Computed values

With r2SCAN, we obtain for trigonal Y2AuAlO5 (2-1-11) (P31m, trigonal) an E_surf of 1.2 J/m².